Computed values

At the a thermal average over PBEsol's bands (fitted to HSE06's, with spin-orbit coupling) level, c-BAs (carriers: holes) shows a HSE06 hole conductivity mass m*_cond of 0.343 m_0. At the r2SCAN + SOC level, Se4 Te1 Ti1 (space group Imma, no. 74) (remark: The undoped crystal's own electrons and holes change the coefficient by 10 μV/K or more up to 10¹⁸ per cm³ at 300 K, up to 10¹⁹ at 600 K and up to 10²⁰ at 900 K, and the second set's often at heavier doping and lower temperature too. Those values hang on the gap, and on giving electrons and holes the same relaxation time. r2SCAN usually makes a gap too narrow. HSE06 gives these bands a gap of 0.45 eV) shows a Sc (undoped, 300 K) of 330 uV/K, a Sc (undoped, 600 K) of 213 uV/K and a Sc (undoped, 900 K) of 190 uV/K. According to r2SCAN, MgZr4Au5 (space group P4/mmm) has a real permittivity ε′ at 633 nm of -5.3 and an imaginary dielectric function ε2(633 nm) of 10. According to r2SCAN, Ca1 Cu1 In4 (space group Cmcm, no. 63) has a real permittivity ε′ at 633 nm of -19 and an imaginary dielectric function ε2(633 nm) of 25. According to PET-MAD-S 1.6 (machine-learned potential), Ir5 W1 (space group Amm2, no. 38) ((100) in-plane biaxial strain of +2.4%) has an atomic volume of 15 Å³ per atom. At the r2SCAN+rVV10 level, P6/mmm TiB2(0001) on Fd-3m MgSc2S4(100) (remark: this method failed a lab check: work of separation) shows a work per unit area to separate the interface into two free surfaces of 2.34 J/m^2. According to r2SCAN, Au2 Pt4 Si7 (space group C2/m, no. 12) has an average interband ε₂ between 800 and 2500 nm of 28. According to HSE06, Hf7 O16 Sr2 (space group R3̄, no. 148) has a computed E_gap of 6.1 eV. According to r2SCAN, Ag1 Fe1 Sc3 (space group P2₁/m, no. 11) has an electric field gradient (EFG) Vzz at iron nuclei of -3.77 ×10²¹ V/m², an EFG asymmetry parameter η at the Fe site of 0.17, an electric field gradient (EFG) Vzz at silver nuclei of -6.54 ×10²¹ V/m² and an EFG asymmetry parameter η at the Ag site of 0.94. According to PBEsol+DMFT, Ge1 Mo1 O4(110) (space group I4₁md, no. 109) (6.8-Å-thick slab) has a maximum long-time d-shell magnetic moment in the paramagnetic phase of 0.209 Bohr magnetons and a largest instantaneous d-shell magnetic moment of 1.582 Bohr magnetons. According to r2SCAN, Al5 Co2 Zr3 (space group P4/mbm, no. 127) has a Zr 4d electron count per atom (filled states) of 3.2, a centre of gravity of the occupied Zr 4d states with respect to the Fermi energy of -2.12 eV, a Co 3d electron count per atom (filled states) of 8.0, a centre of gravity of the occupied Co 3d states with respect to the Fermi energy of -1.82 eV, an Al 3p electron count per atom (filled states) of 2.3 and a centre of gravity of the occupied Al 3p states with respect to the Fermi energy of -3.29 eV. According to G0W0+BSE, GaTaO4 (space group Cmmm) (+1% uniaxial strain along [100]) has a binding energy of the first direct exciton of 0.451 eV and a n(589 nm) with excitonic effects of 2.243. According to GW (G0W0@r2SCAN), 3R-MoS₂ has a computed E_gap of 1.4 eV. At the r2SCAN level, Ag3 La1 P2 S8 (space group C2/c, no. 15) shows an electric field gradient (EFG) Vzz at lanthanum nuclei of 6.61 ×10²¹ V/m², an EFG asymmetry parameter η at the La site of 0.35, a La NQCC (absolute value) of 32.9 MHz, a highest nuclear quadrupole resonance frequency of lanthanum of 6.97 MHz, an electric field gradient (EFG) Vzz at phosphorus nuclei of 1.39 ×10²¹ V/m² and an EFG asymmetry parameter η at the P site of 0.22. At the r2SCAN level, I1 In2 O8 Tl1 (space group Cmmm, no. 65) shows an average partial charge on thallium by Bader partitioning of 1.69 e, an average partial charge on indium by Bader partitioning of 2.06 e, an average partial charge on iodine by Bader partitioning of 3.68 e and an average partial charge on oxygen by Bader partitioning of -1.19 e. According to r2SCAN, Ag1 Hf1 Sc4 (space group P4/mmm, no. 123) has a magnetic moment per atom of 0.0 μB/atom. According to SCAN+rVV10, Al1 Cl4 Tl1 Zn2 (space group Cm, no. 8) (remark: doubtful: it includes the strain energy of another functional's geometry) has a heat of formation of -1.0 eV/atom. According to r2SCAN, β-Er₂Si₂O₇(110) (2 O termination above Er) has a specific surface energy of 1.2 J/m^2. According to r2SCAN, B2 F10 H1 Pr1 (space group P2₁/m, no. 11) has a C11 of 54.9 GPa, a C12 of 27.2 GPa, a C13 of 30.0 GPa, a C22 of 76.1 GPa, a C23 of 41.4 GPa and a C33 of 58.5 GPa. At the r2SCAN level, Na5EuNbP4 (space group Cc) shows an E_hull of 0.0 meV/atom, a crystal binding energy relative to isolated atoms of 3.28 eV/atom and a theoretical density of 2.97 g/cm³. According to r2SCAN+rVV10, K2ThGeTe4 (space group P2/m) has an energy separation between the two highest valence bands of 0.20 eV. According to PBEsol, ordered In₀.₃₇₅Ga₀.₆₂₅P₀.₂₅As₀.₇₅ (space group R3m, no. 160) ((0001) in-plane biaxial strain of +1.6%) has a strain energy of 5.091 meV/atom and a direction-averaged in-plane stress σip (positive for tension) of 2.063 GPa. At the PBEsol level, Ba1 Co1 O2 (space group Cmme, no. 67) ((010) in-plane biaxial strain of +1.5%) shows an average DOS within approximately ±0.4 eV of the Fermi level of 0.821 states/eV per atom, a largest single-site spin moment (m_max) of 2.027 Bohr magnetons and a direction-averaged in-plane stress σip (positive for tension) of 2.888 GPa. At the r2SCAN with hybrid band edges level, a GaN channel with an a-TiO₁.₂₂N₀.₅₂ dielectric (remark: a learned potential made the glass; this method failed a lab check: barrier for electrons) shows a conduction band offset of the insulator with respect to the semiconductor of 0.039 eV. According to r2SCAN, a neutral Au vacancy in Ti3AuN (space group Pm-3m) (35-atom cell, from the pure elements) has an E_form of 4.5 eV. At the r2SCAN level, BaIrNiCu (space group R3m) (+1.6% biaxial strain in the (0001) plane) shows an atomic volume of 22 Å³ per atom. At the r2SCAN+U level, Mn1 O6 Pb2 Pu1 (space group C2/m, no. 12) shows a Mn spin moment magnitude (with SOC) of 3.34 Bohr magnetons and a Pu spin moment magnitude (with SOC) of 2.53 Bohr magnetons. At the r2SCAN+U level, Ba1 Cr1 Cu1 F7 (space group Cc, no. 9) shows an effective mass of electrons along the crystallographic c axis of 5.4 m_0. At the HSE06 + SOC level, electron transport in ordered SnSe₀.₅S₁.₅ (space group Pm, no. 6) shows a (S²σ/τ)_max at T = 300 K of 16 ×10¹⁰ W/(m K² s), a (S²σ/τ)_max at T = 600 K of 44 ×10¹⁰ W/(m K² s) and a (S²σ/τ)_max at T = 900 K of 73 ×10¹⁰ W/(m K² s). At the r2SCAN level, trigonal BaSi₂ (space group P3̄m1, no. 164) shows an ab-plane electron-phonon resistivity at 300 K of 27.68 μΩ-cm, a phonon-induced electrical resistivity in the c direction at 300 K of 48.34 μΩ-cm, a dimensionless electron–phonon coupling λel-ph of 0.348 and a mean free path of electrons at 300 K of 9.119 nm. At the PBEsol+D3(BJ) level, Ca1 I1 N1 Sr1(112̄0) (space group R3̄m, no. 166) (7.7-Å-thick slab) (remark: doubtful: it includes the strain energy of another functional's geometry) shows a specific surface energy of 1.0 J/m^2. At the r2SCAN level, Bi1 In4 Mg1 (space group Cmcm, no. 63) shows a nearest-neighbour In–In distance of 2.98 Å, a minimum magnesium–indium bond distance d_min of 3.16 Å and a minimum magnesium–bismuth bond distance d_min of 3.27 Å.